Li2N2Ti (0001) (P-3m1) was studied in DFT (r2SCAN), where its surface semilocal ionization energy equals 2.08 eV and its surface EA (semi-local DFT) equals 0.90 eV.
GeHgS4Zn (1 0 1) (I-4) was studied in r2SCAN+rVV10, where its surface semilocal ionization energy equals 6.65 eV and its surface EA (semi-local DFT) equals 4.41 eV.